First-principles data

When VSi3C4 (space group P3m1, no. 156) is calculated with PBE, the unit cell volume is 86.29 Å³, the number of formula units Z is 1 and the volume per atom is 10.79 Å³.
When LiFeAlH6 (space group P63, no. 173) is calculated with r2SCAN, the unit cell volume (18 atoms) is 139.9 Å³.
When Li2SnF4 (space group Immm, no. 71) is calculated with r2SCAN+rVV10, the volume of the conventional unit cell (Z = 2) is 182.4 Å³ and the volume per atom is 13.03 Å³.
When rutile MnF2 (space group P42/mnm) is calculated with r2SCAN, the cell volume is 78.00 Å³ and the number of formula units Z is 2.
When Pb2SnSTe2 (space group Cm, no. 8) is calculated with r2SCAN, the cell volume is 769.2 Å³ and the number of formula units Z is 4.
When CaZn2Sn2 (space group I4/mmm, no. 139) is calculated with r2SCAN, the unit-cell volume (10 atoms) is 232.7 Å³.
We ran r2SCAN+rVV10 on CdZnAl3InO8 (space group Cm, no. 8) and found that its conventional cell volume (28 atoms) is 302.0 Å³.
When CsCuAs (space group P-1, no. 2) is calculated with PBEsol, the unit-cell volume (6 atoms) is 179.8 Å³.
When Hf3Mo2Ga3 (space group P63/mcm, no. 193) is calculated with r2SCAN, the conventional cell volume (16 atoms) is 279.4 Å³ and the volume per atom is 17.46 Å³.
When LaIrGe2 (space group Cmcm) is calculated with PET-OMat-S (machine-learned potential), the unit cell volume is 340.3 Å³, the number of formula units Z is 4 and the volume per atom is 21.27 Å³.
We ran r2SCAN on Cd3(PO4)2 (space group R-3m) and found that its unit cell volume (hexagonal axes) is 432.9 Å³ and its number of atoms in the cell is 39.
We ran r2SCAN on Cu2PbO2 (space group C2/c, no. 15) and found that its unit cell volume is 301.4 Å³ and its number of atoms in the cell is 20.
When Nb5B3 (space group Cmcm) is calculated with r2SCAN, the unit cell volume (Z = 4) is 418.2 Å³ and the volume per atom is 13.07 Å³.
We ran r2SCAN on Cu4NiSn (space group C2, no. 5) and found that its unit cell volume (Z = 2) is 154.1 Å³.
We ran r2SCAN on SrMgZn17 (space group R3m, no. 160) and found that its conventional cell volume (hexagonal axes, Z = 3) is 903.4 Å³.
When TaTiGe2Si2 (space group Amm2, no. 38) is calculated with mBEEF, the volume of the conventional unit cell (12 atoms) is 179.2 Å³ and the volume per atom is 14.93 Å³.
When Tl2BrI (space group P4/mmm) is calculated with r2SCAN, the unit cell volume is 163.1 Å³ and the number of formula units Z is 1.
We ran r2SCAN on Rh4ZnAl3 (space group Pmmm, no. 47) and found that its unit cell volume is 105.5 Å³ and its number of formula units Z is 1.
When NdFe2Sb2 (space group I4/mmm, no. 139) is calculated with PBE, the unit cell volume is 216.5 Å³ and the number of formula units Z is 2.
We ran r2SCAN on SrSc3As3 (space group Cmcm, no. 63) and found that its unit cell volume (28 atoms) is 659.4 Å³.
When SrPtAs (space group P63/mmc, no. 194) is calculated with PET-OMat-S (machine-learned potential), the unit cell volume is 145.2 Å³, the number of atoms in the cell is 6 and the volume per atom is 24.20 Å³.
We ran r2SCAN+rVV10 on SrV2O5 (space group Pmmn, no. 59) and found that its cell volume (16 atoms) is 206.7 Å³.
We ran PBEsol on Zn5STe4 (space group R3m) and found that its unit-cell volume (hexagonal axes) is 784.7 Å³ and its number of formula units Z is 3.
When Sn2PbSi (space group P-6m2, no. 187) is calculated with PBEsol+D3(BJ), the cell volume V is 246.4 Å³, the number of formula units Z is 2 and the volume per atom is 30.80 Å³.
We ran r2SCAN on In4S5Se (space group C2, no. 5) and found that its unit cell volume is 457.4 Å³ and its number of formula units Z is 2.
When MnFe3 (space group P-6m2) is calculated with PET-OMat-S (machine-learned potential), the volume of the conventional unit cell is 40.84 Å³, the number of formula units Z is 1 and the volume per atom is 10.21 Å³.
When ScSbSe (space group P4/nmm, no. 129) is calculated with MACE-MPA-0 (machine-learned potential), the unit-cell volume (6 atoms) is 145.1 Å³.
When Ti4PtLi (space group P4/mmm) is calculated with PBEsol, the unit cell volume is 97.80 Å³ and the number of formula units Z is 1.
We ran PET-OMAD-S (machine-learned potential) on MoAgPt (space group I4mm, no. 107) and found that its unit-cell volume (6 atoms) is 92.87 Å³.
We ran PET-OMat-S (machine-learned potential) on Ru4Rh3 (space group I4/mmm, no. 139) and found that its conventional cell volume (Z = 2) is 194.5 Å³ and its volume per atom is 13.89 Å³.
We ran r2SCAN on LaScCo4Ni2C2 (space group I4/mmm) and found that its cell volume V is 237.2 Å³, its number of formula units Z is 2 and its volume per atom is 11.86 Å³.
When BiSbTe3 (space group C2/m, no. 12) is calculated with SevenNet-0+D3(BJ) (machine-learned potential), the cell volume is 649.7 Å³, the number of atoms in the cell is 20 and the volume per atom is 32.48 Å³.